DFT results

rhombohedral Mg4Pd5Sn4 (No. 160) was studied in DFT-r2SCAN, where its calculated band gap including spin-orbit coupling equals 0.00 eV. Within DFT-r2SCAN, tetragonal Sc2OsGa (No. 123) is found to have a calculated band gap including spin-orbit coupling of 0.00 eV. orthorhombic Sr4ZrTi3O12 (No. 47) was studied in DFT-HSE06, where its calculated band gap including spin-orbit coupling equals 3.54 eV. Within DFT-HSE06, trigonal Ba2HgCdPb2 (No. 156) is found to have a calculated band gap including spin-orbit coupling of 0.00 eV. Within HSEsol, SrCd7Zn8Te12Se4 (P1) is found to have a calculated band gap including spin-orbit coupling of 1.46 eV, a mass per unit volume of 5.71 g cm⁻³ and an energy above the convex hull of competing phases of 63 meV per atom. A random alloy of In0.5Rh1.5O3 (R-3c) was studied in DFT-HSE06, where its calculated band gap including spin-orbit coupling equals 2.65 eV. monoclinic Pd4AuSn (No. 12) was studied in DFT-r2SCAN, where its calculated band gap including spin-orbit coupling equals 0.00 eV. Within DFT-HSE06, Ba2CaTe2 (P4/mbm) is found to have a calculated band gap including spin-orbit coupling of 0.00 eV. Within r2SCAN+rVV10, orthorhombic La3SnAs (No. 62) is found to have a calculated band gap including spin-orbit coupling of 0.00 eV. Within DFT-r2SCAN, monoclinic Y6SnP2Se3 (No. 12) is found to have a calculated band gap including spin-orbit coupling of 0.00 eV. cubic Yb2RuH6 (No. 225) was studied in DFT-r2SCAN, where its calculated band gap including spin-orbit coupling equals 0.00 eV. Within DFT-HSE06, tetragonal Ag2CuSbTe4 (No. 121) is found to have a calculated band gap including spin-orbit coupling of 0.00 eV. Within DFT-HSE06, tetragonal MgHfPt2Bi2 (No. 122) is found to have a calculated band gap including spin-orbit coupling of 0.00 eV. Within DFT-r2SCAN, ScMgRhPt (F-43m) is found to have a calculated band gap including spin-orbit coupling of 0.00 eV. Within DFT-r2SCAN, half-Heusler MgCuSb is found to have a calculated band gap including spin-orbit coupling of 0.00 eV. tetragonal Ca2MgSbN (No. 123) was studied in DFT-HSE06, where its calculated band gap including spin-orbit coupling equals 0.06 eV. rhombohedral MgAu12Al6 (No. 148) was studied in DFT-r2SCAN, where its calculated band gap including spin-orbit coupling equals 0.00 eV. Within DFT-HSE06, orthorhombic SrMgSb2 (No. 62) is found to have a calculated band gap including spin-orbit coupling of 0.20 eV. A randomly mixed alloy of Bi2S0.75Se2.25 (No. 62) was studied in DFT-HSE06, where its calculated band gap including spin-orbit coupling equals 1.20 eV, its calculated smallest valence-to-conduction band separation at the same k-point equals 1.76 eV and its calculated band gap bowing parameter equals 0.25 eV. monoclinic Pt7Ga3 (No. 12) was studied in DFT-r2SCAN, where its calculated band gap including spin-orbit coupling equals 0.00 eV. Within DFT-HSE06, orthorhombic AgBiGeTe3 (No. 44) is found to have a calculated band gap including spin-orbit coupling of 0.00 eV. Within DFT-HSE06, a randomly mixed alloy of CaAl1.25Lu0.75O4 (No. 62) is found to have a calculated band gap including spin-orbit coupling of 5.58 eV, a calculated band gap bowing parameter of 2.00 eV and a bowing parameter b (with SOC) of 2.44 eV. tetragonal SrScAu2 (No. 123) was studied in DFT-r2SCAN, where its calculated band gap including spin-orbit coupling equals 0.00 eV. A randomly mixed alloy of Mg0.875Zn0.125GeAs2 (No. 122) was studied in DFT-HSE06, where its calculated band gap including spin-orbit coupling equals 1.34 eV and its calculated band gap bowing parameter equals 0.56 eV.